Simulation summary

crystal	symmetry	method	remark	calculated absorption onset energy minus bandgap [eV]	optical absorption edge at 10 μm⁻¹ (direct transitions only) [eV]	absorption coefficient at 589 nm from direct transitions [per μm]	ideal PCE at 0.5 μm absorber thickness (direct transitions only) [%]
Tl₂CeGeS₄	P2/m, No. 10	r²SCAN+rVV10 shifted to the HSE06 gap	-	0.26	1.75	6.1	24.4
CaAg₂O₄	Pbcm, No. 57	r²SCAN shifted to the HSE06 gap	-	0.22	2.58	0.00	14.0
Rb₂HgTe₂	Ibam, No. 72	r²SCAN+rVV10 shifted to the HSE06 gap	-	0.28	2.71	0.00	13.6
Tl₂HgNpI₆	R3, No. 146	r²SCAN+rVV10 shifted to the HSE06 gap	-	0.16	2.60	2.4	25.3
ordered Rb₂Mg₀.₅Cd₀.₅Pb	C2/m, No. 12	r²SCAN shifted to the HSE06 gap	-	0.44	1.33	71	1.9
KCuF6	C2/m	r²SCAN shifted to the HSE06 gap	-	0.26	2.96	0.00	7.7
Li2CoCrS4	C2/m	r²SCAN shifted to the HSE06 gap	-	0.23	2.30	1.6	18.6
La₂WC₃	Cmce, No. 64	r²SCAN shifted to the HSE06 gap	-	0.17	1.15	40	8.7
NaCeO₂	I4₁/amd, No. 141	r²SCAN+U shifted to the HSE06 gap	-	0.59	6.31	0.00	2.3
Rb₄RhO₄	I4/m, No. 87	r²SCAN shifted to the HSE06 gap	-	0.19	2.77	0.00	6.7
CsLa₂Ag₃S₅	Cmcm, No. 63	r²SCAN+rVV10 shifted to the HSE06 gap	-	0.10	3.49	0.00	6.9
Na₂RhH₂F₈	C2/m, No. 12	r²SCAN shifted to the HSE06 gap	-	0.08	4.95	0.00	3.4
NaCeTe₂	R3̄m, No. 166	r²SCAN+rVV10 shifted to the HSE06 gap	-	0.27	3.53	0.00	8.3
TlHgInCl₂	P2₁/m, No. 11	r²SCAN+rVV10 shifted to the HSE06 gap	-	0.64	2.54	1.1	15.5
Na₂BiAsTe₄	P2/m, No. 10	r²SCAN+rVV10 shifted to the HSE06 gap	-	0.40	1.77	26	21.3
K₃BaI₄	P6₃/mmc, No. 194	r²SCAN+rVV10 shifted to the HSE06 gap	-	0.92	1.80	16	3.7
C₁₁H₁₅N₃O₆	P1̄, No. 2	r²SCAN+rVV10 shifted to the HSE06 gap	-	0.02	3.86	0.00	3.4
AgCuAl2Te4	I-42m	r²SCAN+rVV10 shifted to the HSE06 gap	-	0.13	2.61	3.6	27.0
Ac₂AuIrO₈	P1̄, No. 2	r²SCAN shifted to the HSE06 gap	-	0.09	1.18	25	29.8
KFeNbSe₃	P2₁/m, No. 11	r²SCAN shifted to the HSE06 gap	-	0.06	0.77	18	21.8
Ba₄SnS₅	I4, No. 79	r²SCAN+rVV10 shifted to the HSE06 gap	-	0.63	3.22	0.00	2.9
CuAuSe₂S₂	P2₁/m, No. 11	r²SCAN shifted to the HSE06 gap	-	0.58	1.67	30	16.2
Mg2MnSbO6	P21/m	r²SCAN+U shifted to the HSE06 gap	-	0.54	3.96	0.00	3.4
CsRbCa2Sb2	P4mm	r²SCAN+rVV10 shifted to the HSE06 gap	-	0.27	2.72	0.00	11.3
EuGa₂Se₂S₂	Cccm, No. 66	r²SCAN+rVV10 shifted to the HSE06 gap	-	0.11	2.76	0.00	15.9
ordered CsI₀.₅Br₃.₅	I4/mmm, No. 139	r²SCAN+rVV10 shifted to the HSE06 gap	-	0.00	2.38	0.00	16.2
AgF2	Immm	r²SCAN+rVV10 shifted to the HSE06 gap	-	0.26	2.97	0.00	4.7
RbBiS₂	R3m, No. 160	r²SCAN shifted to the HSE06 gap + SOC	-	0.41	2.28	3.6	18.2
CsAlPo₂	C2/c, No. 15	r²SCAN shifted to the HSE06 gap + SOC	-	0.13	2.38	1.5	20.7
ordered BeGe₀.₅Si₀.₅As₂	I4̄, No. 82	r²SCAN shifted to the HSE06 gap	-	0.88	2.85	0.92	12.1
TlPrTe2	R-3m	r²SCAN+rVV10 shifted to the HSE06 gap	4f levels left out	1.23	2.74	0.097	6.4
BiPaTe₄	P2/m, No. 10	r²SCAN shifted to the HSE06 gap + SOC	-	0.26	1.73	28	25.7